Cu2MnGaTe4 in I-42m by HSE06 hybrid DFT → calculated energy gap for one spin direction 1.65 eV
zincblende GaAs in F-43m, cubic, (Ga_As + H_i) complex by HSE06 hybrid DFT → Eb (Ga_As^{0} + H_i^{+1} → (Ga_As-H_i)^{+1}, energy released on pairing) 1.10 eV, Eb (Ga_As^{-1} + H_i^{+1} → (Ga_As-H_i)^{0}, energy released on pairing) 1.35 eV, Eb (Ga_As^{-2} + H_i^{+1} → (Ga_As-H_i)^{-1}, energy released on pairing) 1.64 eV
HgZnTe2 in Cm by r2SCAN+rVV10 shifted to the HSE06 gap → calculated onset–gap separation (E_onset − E_gap) 0.10 eV, photon energy at which the direct absorption coefficient reaches 10 μm⁻¹ 2.14 eV, direct contribution to the absorption coefficient at 589 nm 9.6 per μm, photovoltaic efficiency limit of a 0.5 μm film from direct optical transitions 28.1 %
Mg2IrPd in Fm-3m, cubic by r2SCAN meta-GGA → intraband plasma frequency 6.55 eV, rms Fermi velocity ⟨v_F²⟩^(1/2) 8.40 ×10⁵ m/s, ρ0λ product 10.4 ×10⁻¹⁶ Ω m²
NiAs-type NiBi by r2SCAN meta-GGA → incompressibility 102 GPa
La3AuSiSe7 in P63, hexagonal by r2SCAN+rVV10 → energy above the convex hull 0.0 meV atom⁻¹, E_coh 5.03 eV/atom, density 6.44 g cm⁻³, formation energy with SOC -1.674 eV/atom
a-Hf16.67Si16.67O66.67, As_Si by HSE06 hybrid DFT (remark: this method missed its lab check; a learned potential made the glass) → standard deviation of the vertical 0 → +1 trap level above the valence band edge, taken over sites 0.68 eV, standard deviation of the vertical 0 → -1 trap level above the valence band edge, taken over sites 0.83 eV, standard deviation of the vertical -1 → 0 trap level above the valence band edge, taken over sites 0.32 eV
V2CrRuN4 in P3m1, -3.6% uniaxial strain along [1-100] by r2SCAN meta-GGA → electronic DOS in a window of about ±0.2 eV centered on the Fermi energy 0.572 states/eV per atom, strain energy per atom 18.32 meV atom⁻¹, uniaxial stress (tension positive) -18.68 GPa
La2Zn2In in Cmmm, orthorhombic by r2SCAN meta-GGA → incompressibility 52 GPa
Ag2HPO4 in P3112, trigonal by r2SCAN meta-GGA → electron effective mass in the ab plane 0.58 m0, electron effective mass along [001] 0.53 m0
Hf2NiRh5 in Pbam, orthorhombic by r2SCAN meta-GGA → hafnium 5d density of states at the Fermi energy per eV per hafnium atom 0.38, nickel 3d density of states at the Fermi energy per eV per nickel atom 0.75, rhodium 4d density of states at the Fermi energy per eV per rhodium atom 0.64
Ba2NpO4 in I4/mmm, tetragonal by r2SCAN meta-GGA → absolute local spin moment on Np including SOC 2.43 μ_B, total spin magnetic moment with spin-orbit coupling 2.86 μB per formula unit
TiCoPt in I4mm, tetragonal by r2SCAN meta-GGA → incompressibility 188 GPa
WNiGa in P-62m, hexagonal by SCAN → electronic DOS in a window of about ±0.2 eV centered on the Fermi energy 0.992 states/eV per atom
Ag2ZnPbTe4 in I-4 by DFT (PBEsol) → minimum optical phonon frequency ω_min at the Γ point (imaginary modes negative) 30.93 cm^-1
Mn3Al4Si2 in C2, monoclinic by r2SCAN meta-GGA → mean Bader atomic volume of manganese 16.2 Å^3, mean Bader atomic volume of aluminum 8.2 Å^3, mean Bader atomic volume of silicon 17.5 Å^3